First-principles data

crystal  symmetry  functional  result
La3YCu28O48  Fm-3  r2SCAN+U  volume of the unit cell 3094 Å³; number of atoms in the cell 320; volume per atom 9.670 Å³
Pt4Zn  I4/m  hybrid DFT (HSE06)  volume of the unit cell (Z = 2) 149.3 Å³
NaYO2  C2/c  DFT (r2SCAN)  volume of the unit cell (32 atoms) 434.6 Å³; volume per atom 13.58 Å³
TiTaMo  I4mm  DFT (r2SCAN)  volume of the unit cell (6 atoms) 100.3 Å³
Cd2SiGeO6  R3  DFT-PBEsol  volume of the unit cell (hexagonal axes, 30 atoms) 326.7 Å³
cubic Pb2ScTaO6  Fm-3m  DFT (r2SCAN)  volume of the unit cell (Z = 4) 538.0 Å³; volume per atom 13.45 Å³
Sr2GeAsSb  P-1  r2SCAN+D3(BJ)-ATM  volume of the unit cell (10 atoms) 314.9 Å³
Hf2Pb  I4/mmm  DFT (LDA)  volume of the unit cell (6 atoms) 127.5 Å³; volume per atom 21.25 Å³
Pt2Cd3  P-3m1  PET-OMat-S (machine-learned potential)  volume of the unit cell (5 atoms) 102.5 Å³
Cd3ZnTe4  Cmmm  DFT-PBEsol  volume of the unit cell 422.6 Å³; number of formula units Z 2
Rb2CaSn  Cmcm  optB88-vdW  volume of the unit cell 778.7 Å³; number of formula units Z 4
MgZnGe2O6  R3  SevenNet-0 (machine-learned potential)  volume of the unit cell (hexagonal axes) 306.6 Å³; number of formula units Z 3
Zr4InGa  C2/m  HSE12s+SOC  volume of the unit cell 258.3 Å³; number of formula units Z 2
C4H6N10  P21/c  hybrid DFT (HSE06)  volume of the unit cell (80 atoms) 1014 Å³
ordered TiS1.5Se0.5  P3m1  PBE+D3(BJ)  volume of the unit cell (6 atoms) 114.0 Å³
In5BAlP7  R3m  DFT (r2SCAN)  volume of the unit cell (hexagonal axes, 42 atoms) 966.0 Å³
MoAu3  Pmmn  DFT-PBEsol  volume of the unit cell (Z = 2) 132.4 Å³
K2Mg2PSb  P4mm  DFT (r2SCAN)  volume of the unit cell (6 atoms) 170.2 Å³; volume per atom 28.37 Å³
Ti8AlC4  I4/m  DFT (r2SCAN)  volume of the unit cell (26 atoms) 349.2 Å³
HfVO4  P-421m  MACE-MPA-0 (machine-learned potential)  volume of the unit cell (12 atoms) 138.5 Å³
spinel CuGa2O4  Fd-3m  r2SCAN+D3(BJ)  volume of the unit cell 571.5 Å³; number of formula units Z 8; volume per atom 10.20 Å³
Sr2Sb2Te  I4/mmm  DFT (r2SCAN)  volume of the unit cell (Z = 2) 337.6 Å³
TiPdRhGa  I-4m2  SOGGA  volume of the unit cell 112.2 Å³; number of formula units Z 2
BaAcO2I  I4mm  MACE-MPA-0 (machine-learned potential)  volume of the unit cell 279.7 Å³; number of atoms in the cell 10; volume per atom 27.97 Å³